Calculated properties

According to r2SCAN+rVV10, the tetragonal AlInP2 (100) [zincblende (110)]/tetragonal CuAlSe2 (110) interface has an interface separation work (W_sep) of 1.68 J m-2, a shortest interfacial contact distance of 2.21 Å and an interface dipole energy of 0.05 eV.

According to r2SCAN+rVV10, the tetragonal PbTiO3 (210)/cubic MgO (100) interface has an interface separation energy of 1.34 J m-2, a shortest interfacial contact distance of 1.97 Å and an interface dipole potential of 0.77 eV.